Computed values

| compound | symmetry | method | average ħω_LO [meV] |
|---|---|---|---|
| tetragonal Ag2MgSiS4 | I-4 | r²SCAN | 40 |
| B2S3 | P21/c | r2SCAN+rVV10 and r2SCAN | 89 |
| trigonal CdZnS2 | P3m1 | r²SCAN | 39 |
| triclinic SnSb2Se5 | P1 | r2SCAN+rVV10 and r2SCAN | 17 |
| trigonal As2Se3 | P-3m1 | r2SCAN+rVV10 and r2SCAN | 21 |
| tetragonal PbTiO3 | P4mm | r²SCAN | 65 |
| trigonal MgZn2P2 | P-3m1 | r²SCAN | 39 |
| cubic Zn8TeSe7 | F-43m | r²SCAN | 30 |